First-principles data

NaLaNi₂O₆ (P3m1) by r2SCAN -> magnetic moment 0.00 μB per formula unit
Li2Er2Cr4O15 (P1) by r2SCAN+U (remark: 4f moments left out; the magnetic order is undecided) -> magnetic moment 2.00 μB per formula unit
LuTiSi (P4/nmm) by PBE -> magnetic moment 0.00 μB per formula unit
Pr₂InN (Cmcm) by r2SCAN (remark: 4f moments left out) -> magnetic moment 0.00 μB per formula unit